Within rVV10, C1 Nb2 Si1 in P6_3/mmc is found to have a cell volume (8 atoms) of 113.9 Å³.

Within DFT-PBE, Sc3Si2 in P4/mbm is found to have a unit-cell volume of 193.7 Å³ and a number of atoms in the cell of 10.

Ba3Lu2S6 in I4/mmm was studied in DFT-PBEsol, where its volume of the conventional unit cell equals 626.1 Å³ and its number of formula units Z equals 2.

Within DFT-PBEsol, Cu1 Ge2 Zr1 in P4/nmm is found to have a cell volume of 128.7 Å³ and a number of formula units Z of 2.